Simulation summary

| crystal | space group | method | remark | result |
|---|---|---|---|---|
| Pt5NiSb | P4/mmm | vdW-DF | - | net moment per formula unit 0.00 μB |
| CoPdSe2 | P4_2/mmc | DFT-PBEsol | - | net moment per formula unit 0.00 μB |
| Bi2MnTe4 | R-3m | PBE+D3 | D3 may have made this false; in its own antiferromagnetic order | net moment 0.00 μB/formula unit |
| VMnGa5 | Cmmm | DFT-r2SCAN | - | net magnetic moment 2.95 μB per formula unit |
| SrPtSiO5 | C2/c | DFT-r2SCAN | - | net magnetic moment 0.00 μB/formula unit |
| CsCuCoF6 | Imma | DFT-r2SCAN | another spin order may be lower | magnetic moment 5.00 μB/formula unit |
| TlFeBr2F | P4/mmm | r2SCAN+U | - | magnetic moment per formula unit 0.00 μB |
| Ca3Mg2Sb2Te2 | R-3m | DFT-r2SCAN | - | net moment per formula unit 0.00 μB |
| K2FeO3 | Cmcm | vdW-DF2 | - | total spin moment per formula unit 0.00 μB |
| PbSc4Se3 | I4/mmm | DFT-r2SCAN | - | total magnetic moment 0.00 μB per formula unit |
| FeNi2 | P-3m1 | PBEsol+SOC | - | magnetic moment 3.72 μB/formula unit |
| Rb2MnP2S6 | P2_1/c | r2SCAN+rVV10 | - | net moment per formula unit 0.00 μB |